At the r²SCAN level, 1000 °C-grown WS2 + 20% MoS2 alloy (anion share 0.87, Nb dopant at 10^20.6 atoms/cm³) (remark: in holes, at the solubility limit) shows a log10 of the doping limit per cubic centimeter of 20.82. At the PET-OMAD-S (machine-learned potential) level, tetragonal scandium indium nitride ScInN2 in I-42d shows a G_VRH of 42.69 GPa, a VRH Young's modulus of 115.9 GPa, an elastic stiffness constant C11 of 171.2 GPa, an elastic stiffness constant C12 of 116.1 GPa, an elastic stiffness constant C13 of 119.8 GPa and an elastic stiffness constant C33 of 170.2 GPa. According to r²SCAN, monazite-type AsBiO4 has a formation energy from the elements of -1.4 eV atom⁻¹. Experiment gives AsBiO4 (phase not stated) a formation enthalpy of -795.21 kJ/mol (298.15 K). According to r²SCAN, tetragonal strontium palladium arsenide SrPd3As in P4mm has a theoretical density of 8.02 g/cm3, an energy above the convex hull of competing phases of 23 meV per atom, a cohesive energy (E_coh) of 4.13 eV atom⁻¹ and a density of states at the Fermi energy of 0.40 per eV per atom. According to DD-RSH-CAM with spin-orbit coupling, ZnIn2Te4 in I-4 has a calculated difference between the lowest direct and fundamental band gaps (E_dir − E_g) in DD-RSH-CAM of 0.00 eV. According to PBE, cubic Nb-Pt-Sn compound NbPtSn in F-43m has a theoretical density of 10.76 g/cm3, an energy above the convex hull of competing phases of 140 meV per atom, a cohesive energy (E_coh) of 5.56 eV atom⁻¹ and a density of states at the Fermi energy of 1.12 per eV per atom. According to r²SCAN, nickelskutterudite (As3Ni) in Im-3 has a magnetization M of 0.0 Bohr magnetons per atom. At the PBEsol level, trigonal As3Te2Zr4 in P-3m1 shows a theoretical density of 6.89 g/cm3 and a density of states at the Fermi energy of 0.45 per eV per atom. According to HSE06, tetragonal thallium aluminum fluoride Tl3AlF6 in I4/mmm (remark: without LO-TO splitting) has a maximum zone-center phonon frequency (no LO-TO splitting) of 577 cm-1. At the PBEsol level, rhombohedral C2MoSi in R3m (remark: without LO-TO splitting) shows a maximum zone-center phonon frequency (no LO-TO splitting) of 780 cm-1. According to r²SCAN+rVV10, tetragonal Cd-Tl-Bi compound CdTl3Bi in I4mm has a theoretical density of 10.84 g/cm3, an energy above the convex hull of competing phases of 53 meV per atom, a cohesive energy (E_coh) of 2.16 eV atom⁻¹ and a density of states at the Fermi energy of 0.41 per eV per atom. According to r²SCAN+U, orthorhombic silver nickel fluoride AgNiF3 in Cmcm has a magnetization M of 0.0 Bohr magnetons per atom. According to LDA, the point defect Va(Cs) (q = 0) in cubic cesium cadmium mercury fluoride Cs2CdHgF6 in Fm-3m (30 atoms per supercell, pure elements as reference) (remark: doubtful: it includes the strain energy of another functional's geometry) has an energy of formation of 6.3 eV. At the PBEsol level, orthorhombic B2NP in Pmc2_1 shows a frequency of the highest optical mode at Γ in the computed cell of 956.2 cm-1 and a mixing energy relative to BN and BP in the P63mc structure of 438.4 meV per atom. According to Stillinger-Weber (force field), monoclinic Cd4S3Se in Cm has a mean atomic volume of 26 Å3/atom. According to r²SCAN, Na2F in P-3m1 has a formation energy from the elements of -1.9 eV atom⁻¹.